Calculated properties

| compound | space group | functional | remark | E<sub>f</sub> [eV atom⁻¹] |
|---|---|---|---|---|
| Ba2ZnAs2S6 | P21 | optB86b-vdW | - | -1.09 |
| calcium iron tin oxide (CaFe<sub>2</sub>SnO<sub>6</sub>) | No. 146 | r2SCAN+U | - | -2.10 |
| silver indium tin antimonide (Ag<sub>4</sub>In<sub>2</sub>SnSb) | No. 6 | MACE-MPA-0 (machine-learned potential) | doubtful: it relaxed to a cell whose proportions differ from the given one's by over 8% | 0.01 |
| francium potassium arsenide (FrK<sub>2</sub>As) | No. 164 | DFT (r2SCAN) | - | -0.42 |
| Sr<sub>2</sub>InSbP | No. 11 | r2SCAN+rVV10 | - | -0.93 |
| iron nickel boride (FeNiB<sub>2</sub>) | No. 31 | DFT (r2SCAN) | - | -0.25 |
| Y-Mn-Cu compound Y<sub>2</sub>Mn<sub>2</sub>Cu<sub>15</sub> | No. 166 | DFT (r2SCAN) | - | -0.12 |
| niobium nickel arsenide (NbNiAs) | No. 62 | DFT (r2SCAN) | - | -0.59 |
| Zr-Nb-Co compound Zr<sub>2</sub>NbCo<sub>2</sub> | No. 71 | DFT (r2SCAN) | - | -0.16 |
| C<sub>2</sub>H<sub>3</sub>CuClN | No. 11 | DFT (r2SCAN) | doubtful: it includes the strain energy of another functional's geometry | -0.13 |
| manganese vanadium oxide (MnVO<sub>4</sub>) | No. 12 | r2SCAN+U | - | -2.19 |
| C<sub>10</sub>H<sub>8</sub>Br<sub>4</sub>N<sub>2</sub>Pt | No. 7 | r2SCAN+rVV10 | - | -0.11 |